Calculated properties

LDA run on tetragonal TaSF2 (P4/mmm) finished: unit cell volume = 74.49 Å³, number of atoms in the cell = 4
PBEsol run on tetragonal TlInTe2 (I4/mcm) finished: volume of the conventional unit cell = 504.4 Å³, number of formula units Z = 4, volume per atom = 31.53 Å³
r2SCAN run on SrCo2As2 (I4/mmm) finished: volume of the unit cell (10 atoms) = 182.3 Å³
r2SCAN run on Ru3CN2 (Amm2) finished: unit cell volume (12 atoms) = 128.2 Å³
r2SCAN run on rhombohedral Sr3AsP (R3c) finished: volume of the unit cell (hexagonal axes) = 1081 Å³, number of atoms in the cell = 30
vdW-DF-C09 run on rhombohedral ordered Mg0.8Zn0.2Te (R-3m) finished: cell volume (hexagonal axes, 30 atoms) = 772.2 Å³
HSE06+D3 run on GeSi2 (R-3) finished: cell volume (hexagonal axes, 54 atoms) = 1068 Å³
r2SCAN run on Sr2CdSi (Amm2) finished: volume of the unit cell (8 atoms) = 254.9 Å³